- C$_{16}$H$_6$CuN$_8$ in P-1, #2: r2SCAN+rVV10 interband ε$_2$ at 0.5 eV 5.3, interband ε$_2$ at 0.75 eV 2.2, interband ε$_2$ at 1 eV 0.59, interband ε$_2$ at 1.25 eV 2.5, interband ε$_2$ at 1.5 eV 0.84, interband ε$_2$ at 2 eV 1.2
- Re$_2$ScO$_6$ in P2$_1$/c, #14: r²SCAN elastic stiffness constant C$_{44}$ 224 GPa, elastic stiffness constant C$_{55}$ 118 GPa, elastic stiffness constant C$_{66}$ 163 GPa, elastic stiffness constant C$_{15}$ 46.4 GPa, elastic stiffness constant C$_{25}$ -36.2 GPa, elastic stiffness constant C$_{35}$ 25.9 GPa